DFT results

crystal & symmetry & method & remark & formation enthalpy [eV per atom] \\
\hline
In$_2$SiTe$_6$ & C2/c & r2SCAN+rVV10 & - & -0.2 \\
BaFeF$_4$ & Cmc2$_1$ & HSE06 & - & -3.3 \\
CaSn$_2$Bi$_2$ & R-3m & r2SCAN+D3(BJ) & doubtful: it includes the strain energy of another functional's geometry & -0.3 \\